First-principles data

[PBEsol+U] ScAg2Si2 (I4/mmm, No. 139): unit-cell volume (Z = 2) = 169.9 Å³
[PBE] Ba2LuPaO6 (Fm-3m): unit-cell volume (40 atoms) = 676.4 Å³